First-principles data

Formula & Symmetry & System & Functional & Result \\
\hline
FeIr2 & P-3m1 & - & HSE06 & average volume per atom 13.7 Å3/atom \\
Pd6B & C2/c & Co_i center & r²SCAN & single-atom cobalt binding energy in the host -2.36 eV; relaxation volume of one Co interstitial 18.9 Å3; difference in total cell magnetic moment (with minus without one interstitial Co atom) 3.66 μB \\
alpha-PbNiSe2O6 & - & - & r²SCAN+U & c-axis electron effective mass 1.2 m_e; me*[010] 1.5 m_e; a-axis electron effective mass 14 m_e \\
RbPaPuO6 & Imma & - & r²SCAN & VB1–VB2 splitting in the spin channel of the VBM 0.01 eV \\